We ran rev-vdW-DF2 on Ta2Se (space group P4/nmm) and found that its unit-cell volume is 113.5 Å³ and its number of formula units Z is 2.